Formula & Space group & Theory & Frequency of the strongest IR mode [cm-1] & Intensity of the strongest IR band [km/mol] & sum of infrared (IR) band intensities [km/mol] & Highest longitudinal-optic (LO) polar mode frequency [cm-1] \\
\hline
α-NaO$_3$V & - & r2SCAN & 674 & 1779 & 3595 & 1027 \\
GaInO$_4$Zn & R3m & r2SCAN & 339 & 893 & 4161 & 664 \\
Cu$_2$FO$_4$P & C2/c & r2SCAN and HSE06 & 1069 & 898 & 5262 & 1159 \\
GeMgN$_4$Sr$_3$ & Pnna & r2SCAN & 495 & 1684 & 8052 & 665 \\
Mo3Te2Se4 & P3m1 & r2SCAN+rVV10 and r2SCAN & 242 & 292 & 475 & 347 \\
matlockite-type ClNdO & - & r2SCAN & 349 & 1164 & 1751 & 552 \\
MgCd2ZnSe4 & I-4 & r2SCAN+rVV10 and r2SCAN & 283 & 410 & 1528 & 313 \\
Ca2ZnMoN4 & Pmn21 & r2SCAN & 615 & 2536 & 8710 & 900 \\
SrMgZnF6 & P-31c & r2SCAN & 376 & 670 & 2043 & 529 \\
Li$_3$O$_4$Ta & P2/c & r2SCAN & 282 & 580 & 6087 & 830 \\
Ca3Cu2O5 & Immm & PBEsol+U & 509 & 1513 & 6327 & 682 \\
La2SeS2 & Immm & r2SCAN+rVV10 and r2SCAN & 225 & 963 & 2360 & 331 \\